{"compound": "Hf₂Zr₃CrN₆", "space_group": "P3̄m1, no. 164", "system": "Mo_{Hf}, 1 of 6 replaced", "method": "DFT (r2SCAN)", "remark": "doubtful: two programs disagree under PBEsol", "substitution energy E_sub [eV]": 2.9}
{"compound": "KSn₂I₅", "space_group": "Fmmm, no. 69", "system": "Pb_{Sn}, 1 of 8 replaced", "method": "AM05", "substitution energy E_sub [eV]": -0.5}
{"compound": "geikielite (magnesium titanate)", "space_group": "R3̄, no. 148", "system": "Mn_{Mg}, 1 of 8 replaced", "method": "DFT (PBEsol)", "substitution energy E_sub [eV]": 3.0}
{"compound": "scheelite-type calcium molybdate", "system": "Ga_{Mo}, 1 of 4 replaced", "method": "DFT (LDA)", "remark": "doubtful: it includes the strain energy of another functional's geometry", "substitution energy E_sub [eV]": 9.1}